Calculated properties

V2RuNi2Si4 [P3m1] by PBEsol+DMFT -> electronic specific heat coefficient 34.839 mJ/(mol K²)
cubic Ag₇Ni [Fm3̄m, no. 225] by PBEsol+DMFT -> electronic specific heat coefficient 8.936 mJ/(mol K²)
rhombohedral Mo₂Ti₂C₃ [R3̄m, no. 166] by PBEsol+DMFT -> electronic specific heat coefficient 9.989 mJ/(mol K²)
tetragonal Ga₂Pd₅Mg [I4/mmm, no. 139] by PBEsol+DMFT -> electronic specific heat coefficient 7.840 mJ/(mol K²)
trigonal NiZnSb₂ [P3̄m1, no. 164], lattice fixed to that of AuNiSb₂ by PBEsol+DMFT -> electronic specific heat coefficient 4.164 mJ/(mol K²)
Ni5Si [C2/m], on the lattice of Cu5Si by PBEsol+DMFT -> electronic specific heat coefficient 34.410 mJ/(mol K²)
HfTiS2 [Imm2] by PBEsol+DMFT -> electronic specific heat coefficient 1.204 mJ/(mol K²)
tetragonal Ti₂FeSi₂ [P4/mbm, no. 127], (100) facet, 12.0 Å thick layer by PBEsol+DMFT -> electronic specific heat coefficient 30.895 mJ/(mol K²)
tetragonal AlRh [P4/mmm, no. 123] by PBEsol+DMFT -> electronic specific heat coefficient 1.180 mJ/(mol K²)
CaRu2S5O [Cm], +2% uniaxial strain along [100] by PBEsol+DMFT -> electronic specific heat coefficient 10.584 mJ/(mol K²)
orthorhombic FeLaSi₂ [Cmcm, no. 63], (100) facet, 6.2 Å thick layer by PBEsol+DMFT -> electronic specific heat coefficient 25.736 mJ/(mol K²)
tetragonal Ni₈Pt [I4/mmm, no. 139] by PBEsol+DMFT -> electronic specific heat coefficient 166.95 mJ/(mol K²)
VP [I41md] by PBEsol+DMFT -> electronic specific heat coefficient 0.608 mJ/(mol K²)
Co2NiPt7Pd2 [I4mm] by PBEsol+DMFT -> electronic specific heat coefficient 168.5 mJ/(mol K²)
TiV3In2Ge2 [P3m1] by PBEsol+DMFT -> electronic specific heat coefficient 23.872 mJ/(mol K²)
NbVMn2 [P4/mmm], (110) surface, 6.2 Å film by PBEsol+DMFT -> electronic specific heat coefficient 20.000 mJ/(mol K²)
orthorhombic AlPd₃Ag₅ [Imm2, no. 44] by PBEsol+DMFT -> electronic specific heat coefficient 5.895 mJ/(mol K²)
monoclinic AlCu₄Co₂ [C2/m, no. 12], (001) in-plane biaxial strain of -3% by PBEsol+DMFT -> electronic specific heat coefficient 15.645 mJ/(mol K²)
Li3ZnSc8Ni4 [I4/mmm] by PBEsol+DMFT -> electronic specific heat coefficient 29.04 mJ/(mol K²)
cubic GaRhLi₂ [F4̄3m, no. 216] by PBEsol+DMFT -> electronic specific heat coefficient 3.136 mJ/(mol K²)
tetragonal Al₃AgNi₂ [P4/mmm, no. 123], (110) facet, 4.1 Å thick layer by PBEsol+DMFT -> electronic specific heat coefficient 8.166 mJ/(mol K²)
Ba3Ni2O6 [I4/mmm] by PBEsol+DMFT -> electronic specific heat coefficient 60.85 mJ/(mol K²)
rhombohedral WV₄ [R3̄m, no. 166], at p = 4.5 GPa by PBEsol+DMFT -> electronic specific heat coefficient 21.195 mJ/(mol K²)
tetragonal Zn₂Pt₃V [P4/mmm, no. 123] by PBEsol+DMFT -> electronic specific heat coefficient 9.678 mJ/(mol K²)
hexagonal Ag₃Ti [P6₃/mmc, no. 194] by PBEsol+DMFT -> electronic specific heat coefficient 19.732 mJ/(mol K²)
Cr5Al2C3 [R-3m] by PBEsol+DMFT -> electronic specific heat coefficient 39.45 mJ/(mol K²)
rhombohedral NiRu₃ScY [R3m, no. 160] by PBEsol+DMFT -> electronic specific heat coefficient 10.092 mJ/(mol K²)
hexagonal ordered Ta₀.₈₇₅Nb₀.₁₂₅N [P6̄m2, no. 187] by PBEsol+DMFT -> electronic specific heat coefficient 0.922 mJ/(mol K²)
orthorhombic Ni₂Sc₃Hf [Fmm2, no. 42] by PBEsol+DMFT -> electronic specific heat coefficient 23.676 mJ/(mol K²)
tetragonal Fe₂WCSn [P4/mmm, no. 123], (001) in-plane biaxial strain of -1% by PBEsol+DMFT -> electronic specific heat coefficient 95.30 mJ/(mol K²)
hexagonal SnNi [P6₃/mmc, no. 194] by PBEsol+DMFT -> electronic specific heat coefficient 2.942 mJ/(mol K²)
tetragonal Co₂RuMgC [P4/mmm, no. 123], (001) in-plane biaxial strain of +1.5% by PBEsol+DMFT -> electronic specific heat coefficient 34.115 mJ/(mol K²)